Calculated properties

1. NbSc<sub>2</sub>SbO<sub>8</sub> (#65): r²SCAN calculated direct gap E<sub>g</sub>,dir 1.950 eV
2. SrLa2SnO6 (R3), +2% biaxial strain in the (0001) plane: GW (G₀W₀@r²SCAN) calculated direct gap E<sub>g</sub>,dir 5.411 eV
3. ZnMgSSe (#160): DSH calculated direct gap E<sub>g</sub>,dir 3.461 eV
4. HgCd<sub>3</sub>S<sub>2</sub>Se<sub>2</sub> (#160), +3.38% shear deformation between [0001] and [11-20]: DD-r²SCANH calculated direct gap E<sub>g</sub>,dir 1.189 eV
5. ScKSe<sub>2</sub> (#127): HSE06 calculated direct gap E<sub>g</sub>,dir 1.785 eV
6. CaRb<sub>2</sub>Se<sub>2</sub>O<sub>8</sub> (#166), -2.25% biaxial strain in (0001), no Poisson relaxation: HSE06 calculated direct gap E<sub>g</sub>,dir 6.123 eV, E<sub>strain</sub> 6.120 meV per atom, mean in-plane stress (negative in compression) -2.548 GPa
7. Zn<sub>2</sub>CdSTe<sub>2</sub> (#21), -2% (001) biaxial strain: HSE12 calculated direct gap E<sub>g</sub>,dir 1.054 eV
8. In<sub>3</sub>GaAlAs<sub>5</sub> (Cm, monoclinic): r²SCAN calculated direct gap E<sub>g</sub>,dir 0.584 eV